{"formula": "NaNCO", "sg": "R3m, No. 160", "xc": "r2SCAN", "cell volume V (hexagonal axes) [Å³]": 165.5, "number of atoms in the cell": 12}